Simulation summary

| Compound | Functional | Highest n³r normalized by the relative permittivity in the field direction [pm/V] |
|---|---|---|
| SD-Li2PO2N | r2SCAN | 0.35 |